First-principles data

Formula & Space group & Functional & Electric field gradient Vzz at Ca [×10²¹ V/m²] & Quadrupole asymmetry parameter for calcium & Magnitude of the Ca quadrupole coupling constant [MHz] & Highest NQR transition frequency for Ca [MHz] \\
\hline
CaPt₄P₆ & No. 15 & r²SCAN & -1.58 & 0.44 & 1.56 & 0.327 \\